DFT results

r2SCAN+rVV10 predicts that GdInI in P-3m1 has an energy above hull of 33 meV/atom, a cohesive energy of 3.82 eV/atom, a density of 6.63 g/cm³ and a formation energy with spin-orbit coupling of -1.023 eV/atom. r2SCAN+rVV10 predicts that Tl$_{2}$Sr(TeO$_{3}$)$_{2}$ in C2/m has an energy above hull of 76 meV/atom, a cohesive energy of 4.08 eV/atom, a density of 6.45 g/cm³ and a formation energy with spin-orbit coupling of -1.428 eV/atom. r2SCAN+rVV10 predicts that InNpSnCl$_{6}$ in P$\bar{3}$1c has an energy above hull of 115 meV/atom, a cohesive energy of 3.76 eV/atom, a density of 3.86 g/cm³ and a formation energy with spin-orbit coupling of -1.627 eV/atom. r2SCAN+U gives Li$_{2}$CoAlO$_{4}$ in C2/m an energy above hull of 0.0 meV/atom and a density of 4.26 g/cm³. r2SCAN+U+rVV10 gives CdMnBr$_{4}$ in R$\bar{3}$m an energy above hull of 3 meV/atom and a density of 4.84 g/cm³. r2SCAN meta-GGA gives Mg$_{4}$SnSi in P4/mmm an energy above hull of 20 meV/atom, a cohesive energy of 2.67 eV/atom, a density of 2.88 g/cm³ and a formation energy with spin-orbit coupling of -0.213 eV/atom. r2SCAN meta-GGA predicts that Na3PO2S2 in Pbca has an energy above hull of 4 meV/atom, a cohesive energy of 4.01 eV/atom and a density of 2.26 g/cm³. r2SCAN+U gives Ba$_{2}$Be$_{2}$UO$_{6}$ in R$\bar{3}$m an energy above hull of 37 meV/atom and a density of 6.43 g/cm³. r2SCAN+rVV10 predicts that AlCl4 in P-1 has an energy above hull of 58 meV/atom, a cohesive energy of 3.27 eV/atom and a density of 2.10 g/cm³. r2SCAN+rVV10 predicts that CsTcH$_{2}$Br$_{8}$ in P$\bar{1}$ has an energy above hull of 58 meV/atom, a cohesive energy of 2.66 eV/atom and a density of 4.30 g/cm³. r2SCAN meta-GGA gives Ag$_{6}$CuF$_{8}$ in C2/m an energy above hull of 50 meV/atom, a cohesive energy of 3.13 eV/atom and a density of 6.73 g/cm³. r2SCAN+U predicts that CsNpSbO$_{6}$ in Imma has an energy above hull of 0.0 meV/atom and a density of 6.36 g/cm³. r2SCAN+rVV10 predicts that Ba6AgSb2I3 in C2/m has an energy above hull of 51 meV/atom, a cohesive energy of 3.58 eV/atom, a density of 4.95 g/cm³ and a formation energy with spin-orbit coupling of -1.372 eV/atom. r2SCAN+rVV10 gives C$_{18}$H$_{10}$BF$_{2}$N$_{3}$ in P$\bar{1}$ an energy above hull of 219 meV/atom, a cohesive energy of 5.65 eV/atom and a density of 1.62 g/cm³. r2SCAN+rVV10 gives CsHo$_{3}$Te$_{5}$ in Pnma (remark: 4f levels left out) an energy above hull of 0.0 meV/atom, a density of 6.33 g/cm³ and a formation energy with spin-orbit coupling of -1.659 eV/atom. r2SCAN+rVV10 gives Sr$_{2}$PuBr$_{6}$ in C2/m an energy above hull of 69 meV/atom, a cohesive energy of 3.98 eV/atom, a density of 4.62 g/cm³ and a formation energy with spin-orbit coupling of -2.110 eV/atom. r2SCAN+U predicts that Mn$_{3}$Cr$_{3}$Sn$_{2}$O$_{16}$ in Cm has an energy above hull of 118 meV/atom, a density of 5.06 g/cm³ and a formation energy with spin-orbit coupling of -1.843 eV/atom. r2SCAN+rVV10 gives C$_{10}$H$_{6}$N$_{2}$O$_{4}$S$_{2}$ in P2$_{1}$/c an energy above hull of 260 meV/atom, a cohesive energy of 5.19 eV/atom and a density of 1.78 g/cm³. r2SCAN meta-GGA predicts that Sr$_{3}$Ca$_{2}$Ag in P$\bar{1}$ has an energy above hull of 51 meV/atom, a cohesive energy of 2.13 eV/atom and a density of 2.87 g/cm³. r2SCAN+rVV10 gives Cs$_{2}$Tl$_{3}$InBr$_{6}$ in C2/m an energy above hull of 62 meV/atom, a cohesive energy of 2.91 eV/atom, a density of 5.19 g/cm³ and a formation energy with spin-orbit coupling of -1.186 eV/atom. r2SCAN meta-GGA predicts that Ba$_{2}$LaTaO$_{6}$ in Fm$\bar{3}$m has an energy above hull of 24 meV/atom, a cohesive energy of 6.65 eV/atom, a density of 6.97 g/cm³ and a formation energy with spin-orbit coupling of -3.351 eV/atom. r2SCAN+rVV10 gives CsCeHgS$_{3}$ in Cmcm an energy above hull of 1 meV/atom, a cohesive energy of 4.04 eV/atom, a density of 5.30 g/cm³ and a formation energy with spin-orbit coupling of -1.530 eV/atom. r2SCAN meta-GGA predicts that FrMgPO4·6H2O in F-43m has an energy above hull of 0.0 meV/atom, a density of 2.96 g/cm³ and a formation energy with spin-orbit coupling of -1.529 eV/atom. r2SCAN+U gives CsRbUCl6 in P-31c an energy above hull of 39 meV/atom and a density of 3.24 g/cm³.